With r2SCAN, we obtain for orthorhombic Cu$_3$In$_3$Sr (Pmmn) a wavelength of the dip in R(λ) of 540 nm and a R at the reflectance dip of 55 %.
Calculations on orthorhombic Au$_2$P$_2$Sn (Cmcm) with r2SCAN yield a wavelength of the dip in R(λ) of 650 nm and a R at the reflectance dip of 47 %.
With r2SCAN, we obtain for orthorhombic Ba$_5$Pd$_6$ (Cmmm) a wavelength of the dip in R(λ) of 490 nm and a R at the reflectance dip of 39 %.
With r2SCAN, we obtain for cubic Ru (Fm$\bar{3}$m) a wavelength of the dip in R(λ) of 580 nm and a R at the reflectance dip of 72 %.